Computed values

RbInCl2F2 (P4/mmm, tetragonal) / r2SCAN+rVV10 / conventional cell volume (6 atoms) 143.6 Å³
barium monoferrite (C2, monoclinic) / r2SCAN+U / volume of the unit cell 456.7 Å³ / number of atoms in the cell 28
K3AuSi3Ge (Pmn21, orthorhombic) / r²SCAN / cell volume 472.0 Å³ / number of atoms in the cell 16
rock-salt LiBr (Fm-3m) / RPBE / unit cell volume (Z = 4) 179.0 Å³
tetragonal TiIr / MS2 / unit-cell volume 29.43 Å³ / number of atoms in the cell 2
Ga4P3N (Pm-3m, cubic) / r2SCAN+SOC / unit cell volume (8 atoms) 120.9 Å³
C2H6Cu (P21/c) / r2SCAN+D3(BJ) / volume of the unit cell (Z = 4) 276.1 Å³
HgHF (F-43m, cubic) / PBE / unit cell volume 167.3 Å³ / number of formula units Z 4 / volume per atom 13.94 Å³
La4Au2O (I4/mmm) / HSE12s / volume of the unit cell (14 atoms) 381.2 Å³
Hg2Zn2STe3 (Cm, monoclinic) / r²SCAN / conventional cell volume 471.8 Å³ / number of formula units Z 2
magnesium indium telluride (I-4, tetragonal) / r2SCAN+rVV10 / volume of the unit cell 492.5 Å³ / number of formula units Z 2 / volume per atom 35.18 Å³
NaAuCdSiS2Se2 (P1, triclinic) / PET-MAD-S 1.6 (machine-learned potential) / unit-cell volume 195.4 Å³ / number of atoms in the cell 8 / volume per atom 24.42 Å³